Computed values

Ag2LiCsCl4 (I-42m, tetragonal) was studied in r2SCAN+rVV10, where its heat of formation equals -1.41 eV atom⁻¹.
Bi3Pd12Zr (P4/mmm, tetragonal) was studied in DFT-r2SCAN, where its ωp equals 3.06 eV, its root mean square (RMS) electron velocity on the Fermi surface equals 2.78 ×10⁵ m/s, its product of resistivity and mean free path equals 17.2 ×10⁻¹⁶ Ω m², its ωp,min equals 2.19 eV, its largest principal plasma frequency equals 3.42 eV and its resistivity scaling figure of merit ρλ for the best axis equals 14.4 ×10⁻¹⁶ Ω m².